compound & symmetry & theory & calculated excess of the least direct gap over the band gap by DD-RSH-CAM [eV] \\
\hline
pyrochlore lanthanum stannate & - & DD-RSH-CAM with spin-orbit coupling & 0.00 \\
BeCs2O4Ti & F-43m & DD-RSH-CAM with spin-orbit coupling & 0.20 \\
Be4O7Zn3 & P6_3 & DD-RSH-CAM with spin-orbit coupling & 0.00 \\
pyrite-type GeN2 & Pa-3 & DD-RSH-CAM with spin-orbit coupling & 0.50 \\